DFT results

When AgRb₂Se₄Ta in C2, no. 5 is calculated with r2SCAN, the calculated direct band gap is 2.27 eV.